First-principles data

HfSb2Sr (R-3m, No. 166); PET-OMat-S (machine-learned potential); unit cell volume (hexagonal axes): 362.9 Å³; number of atoms in the cell: 12; volume per atom: 30.24 Å³
BrCl2Sc (C2/m, No. 12); rev-vdW-DF2; unit cell volume (Z = 4): 434.1 Å³; volume per atom: 27.13 Å³